Calculated properties

Q: What does r2SCAN+U give for CuMn5(PO4)6 (P1)?
A: The copper site moment is -1.05 Bohr magnetons.